rev-vdW-DF2 predicts that tetragonal PtZnO2 (space group P4/nmm, #129) has a volume of the conventional unit cell of 99.02 Å³, a number of atoms in the cell of 8 and a volume per atom of 12.38 Å³.